Calculated properties

NaNbTe2 (R3m) by r2SCAN with spin-orbit coupling => CB-edge spin splitting Δ$_c$ from r2SCAN 6 meV, VB-edge spin splitting Δ$_v$ from r2SCAN 0.000 meV, coefficient of the k-linear term in the valence-band-edge spin splitting calculated with r2SCAN 0.01 eV Å, ΔE$_{valley}$ (VBM, r2SCAN) 0.000 meV
SiSn (P63mc), +1.5% biaxial strain in the (0001) plane by DFT (PBEsol) => average volume per atom 27.5 Å^3/atom